Q: What does r²SCAN give for LaZrCo2Ge2 in P-3m1?
A: The conventional cell volume is 110.2 Å³ and the number of formula units Z is 1.

Q: What does GGA-PBEsol give for Ba2RhNi in R3m, rhombohedral?
A: The conventional cell volume (hexagonal axes) is 390.9 Å³ and the number of formula units Z is 3.